Computed values

tetragonal LaSi₂TaO₈ (No. 119) by MACE-MPA-0+D3(BJ) (machine-learned potential) -> unit cell volume (24 atoms) 285.7 Å³
hexagonal GeO (No. 186) by vdW-DF2 -> unit cell volume 149.7 Å³, number of atoms in the cell 8, volume per atom 18.71 Å³